Computed values

formula & symmetry & theory & result \\
\hline
neodymium metaphosphate (NdP$_3$O$_9$) & C222$_1$, orthorhombic & DFT (r2SCAN) & formation energy -2.71 eV/atom \\
Li$_3$CrU$_3$S$_8$ & R-3m, rhombohedral & hybrid DFT (HSE06) & calculated gap of one spin 3.25 eV \\